| compound | symmetry | method | remark | Fröhlich α for holes | Frohlich parameter (electron) |
|---|---|---|---|---|---|
| α-phosphorus(V) nitride | #15 | DFT (r2SCAN) | - | 1.8 | 2.0 |
| double perovskite ScNaCs2F6 | - | DFT (r2SCAN) | The zero-point shift is larger than 1.5 eV, far beyond any that we have tested, so it's doubtful | 22 | 17 |